DFT results

RhPSe (P213) by HSEsol+SOC => volume of the unit cell 189.7 Å³, number of formula units Z 4
La2Ga2TeSe3 (Pm) by DFT (PBEsol) => volume of the unit cell 198.9 Å³, number of formula units Z 1